Computed values

[r2SCAN meta-GGA] La3Si2O8F (space group C2/c), at 600 K: κ_lat (a axis) = 1.3 W m⁻¹ K⁻¹, lattice thermal conductivity along the b axis = 1.4 W m⁻¹ K⁻¹, lattice thermal conductivity κl in the c direction = 1.6 W m⁻¹ K⁻¹
[r2SCAN meta-GGA] CdScPuO6 (space group P-31c): net magnetization = 0.11 μB per atom
[r2SCAN meta-GGA] Ba3Sc2TaO9 (space group P-3m1, trigonal), (10-10)-oriented surface, outermost layer BaScO, subsurface 2 O and BaTaO: work function = 2.06 eV
[DFT (PBEsol)] Zr3MoPd2Si3 (space group Amm2): bulk modulus B = 180 GPa
[r2SCAN meta-GGA] La4PtGa (space group P21/m): electric field gradient Vzz at Ga = -3.00 ×10²¹ V/m², asymmetry parameter η of the Ga EFG tensor = 0.13, size of the Ga NMR quadrupolar coupling CQ = 12.4 MHz, highest NQR transition frequency for Ga = 6.22 MHz
[r2SCAN meta-GGA] SrPdP (space group Pmc2_1, orthorhombic): energy above the convex hull = 17 meV per atom, atomisation energy per atom = 4.19 eV atom⁻¹, D_calc = 5.66 g/cm^3
[HSE06 + spin-orbit coupling] CaAu2SnSe4 (space group I222, orthorhombic), electron transport: thermopower at 300 K for a doping level of 1e+18 cm⁻³ = -403 μV/K, thermopower at 300 K for a doping level of 1e+19 cm⁻³ = -210 μV/K, thermopower at 300 K for a doping level of 1e+20 cm⁻³ = -71 μV/K, thermopower at 300 K for a doping level of 1e+21 cm⁻³ = -48 μV/K
[r²SCAN+rVV10] SrInAlTe4 (space group P4/nbm, tetragonal): electric field gradient Vzz at Te = -29.4 ×10²¹ V/m², asymmetry parameter η of the Te EFG tensor = 0.57
[r²SCAN+U] Ba2NiUO6 (space group Fm-3m, cubic), at T = 600 K: 50% quantile of the κL-weighted phonon frequency distribution for a 100 nm grain size = 90 1/cm, 90% quantile of the κL-weighted phonon frequency distribution for a 100 nm grain size = 327 1/cm
[r2SCAN meta-GGA] In2Ga3N4Sb (space group R3m, rhombohedral): DOS near EF (about ±0.2 eV) = 0.107 states/eV per atom
[HSE06 + spin-orbit coupling] Ba2SnS3F2 (space group Pnma, orthorhombic), electron transport: thermopower at 300 K for a doping level of 1e+18 cm⁻³ = -490 μV/K, thermopower at 300 K for a doping level of 1e+19 cm⁻³ = -296 μV/K, thermopower at 300 K for a doping level of 1e+20 cm⁻³ = -133 μV/K, thermopower at 300 K for a doping level of 1e+21 cm⁻³ = -21 μV/K
[r2SCAN meta-GGA] MoNi2Si2 (space group I4/mmm): ΔEf = -0.26 eV atom⁻¹
[r2SCAN meta-GGA] NiPd2Te4 (space group C2/m): plasma frequency ωp = 4.37 eV, rms band velocity at the Fermi level = 5.62 ×10⁵ m/s, product of electrical resistivity ρ and carrier mean free path λ = 16.0 ×10⁻¹⁶ Ω m², lowest plasma frequency ωp = 3.88 eV, maximum plasma frequency = 5.03 eV, product of bulk resistivity and mean free path (ρ0λ) along the optimal axis = 12.6 ×10⁻¹⁶ Ω m²
[r2SCAN meta-GGA] Gd4Zr3O12 (space group P-1, triclinic): elastic stiffness constant C45 = -1.0 GPa, elastic stiffness constant C46 = 4.0 GPa, elastic stiffness constant C56 = 7.3 GPa
[r²SCAN+U] BaCo2(PO4)2 (space group R-3, rhombohedral), (0001)-oriented surface, outermost layer half a layer of Ba, subsurface O: outward relaxation of surface Ba atoms relative to the slab center = -0.46 angstrom
[r2SCAN meta-GGA] DyNiGa2 (space group Cmcm): reflectance (λ = 450 nm) = 46 %, reflectance (λ = 550 nm) = 51 %, reflectance (λ = 633 nm) = 61 %, reflectance (λ = 650 nm) = 62 %
[r2SCAN meta-GGA] HfNiRhZn (space group F-43m, cubic): unscreened plasma energy of the conduction electrons = 5.28 eV, lowest bulk plasmon energy = 14.74 eV, solar absorptance at zero transmittance = 44 %, fraction of daylight transmitted by a 10-nm-thick film = 34 %, interband ε2 averaged over 800–2500 nm = 24
[r2SCAN meta-GGA] Y3Ag2Al3 (space group Cmcm, orthorhombic), (0 0 1)-oriented surface, outermost layer Y, subsurface Ag: work function = 3.22 eV
[HSE06+D3] MoS2 (space group P63/mmc): ΔEf = -0.97 eV atom⁻¹; vs experimental value: formation enthalpy = -276.1 kJ/mol, or -0.9539 eV/atom (molybdenite, C7, 298.15 K)
[rVV10] Sb2SSeTe (space group C2/m), sheet, 1 layer: energy of cleavage = 0.39 J m-2
[SevenNet-l3i5 (machine-learned potential)] Sc2Pt8Bi (space group P4/mmm, tetragonal): min. optical phonon freq. at Γ (imag. as negative) = 39.85 1/cm
[r2SCAN meta-GGA] CaMgSnF6 (space group P312, trigonal): K/G = 3.27, longitudinal acoustic velocity = 4.99 km s⁻¹, transverse sound velocity = 2.32 km s⁻¹, Debye velocity = 2.62 km s⁻¹, T_Debye = 316 K, amorphous limit of the lattice thermal conductivity = 0.88 W m⁻¹ K⁻¹
[GW (G0W0 from HSE06)] Sn2TeSe6 (space group P-31m, trigonal): theoretical E_gap = 0.90 eV
[r²SCAN+rVV10] La2SbO (space group P4/nmm, tetragonal): theoretical electronic band gap Eg with SOC included = 0.00 eV
[r²SCAN+rVV10] Sb2Te2O7 (space group C2/m, monoclinic): theoretical direct gap Eg^dir = 2.77 eV, theoretical electronic band gap Eg with SOC included = 2.71 eV
[r²SCAN+rVV10] K3AlBi2 (space group Ibam, orthorhombic): c-axis hole effective mass = 0.61 m₀, hole eff. mass (a direction) = 2.8 m₀, mh* (∥ b) = 6.2 m₀
[r²SCAN+U+rVV10] W3Mo2O15 (space group R3c, rhombohedral): net magnetization = 0.00 μB per atom
[HSE06 + spin-orbit coupling] Sr4BiSbO (space group I4mm): intrinsic Seebeck coefficient along the a axis at 600 K = -112 μV/K, intrinsic Seebeck coefficient along the a axis at 900 K = -102 μV/K, Seebeck coefficient along c at zero doping and T = 600 K = -447 μV/K, Seebeck coefficient along c at zero doping and T = 900 K = -255 μV/K
[HSE06 + spin-orbit coupling] antiperovskite Sr3SnO, electron transport: peak thermoelectric power factor per relaxation time at 300 K for a thermopower magnitude of 100 μV/K or more = 2.9 ×10¹⁰ W/(m K² s), peak thermoelectric power factor per relaxation time at 600 K for a thermopower magnitude of 100 μV/K or more = 9.7 ×10¹⁰ W/(m K² s)
[r²SCAN+rVV10] Pm-3m CoGa(110) on P63/mmc Mg(10-10), fit 4: interfacial work of separation = 2.10 J m-2, shortest film–substrate distance = 2.47 angstrom, contact potential difference = 1.35 eV
[r2SCAN meta-GGA] Ta2Pd9Ga (space group P4/mmm, tetragonal): mean atomic volume = 15.1 Å³ per atom
[r²SCAN+rVV10] YTeO3(NO3) (space group Cmce, orthorhombic): K/G = 1.60, longitudinal acoustic velocity = 4.17 km s⁻¹, transverse sound velocity = 2.43 km s⁻¹, Debye velocity = 2.70 km s⁻¹, T_Debye = 331 K, amorphous limit of the lattice thermal conductivity = 0.86 W m⁻¹ K⁻¹